Computed values

[DFT-r2SCAN] Ba₃HfTi₂O₉ (P3̄m1): electron mass (in the ab plane) = 0.81 m_e, electron mass (along c) = 0.83 m_e